Simulation summary

PET-OMat-S (machine-learned potential) gives tetragonal Nb<sub>5</sub>In [P4/mmm, tetragonal] a unit cell volume of 113.7 Å³ and a number of atoms in the cell of 6.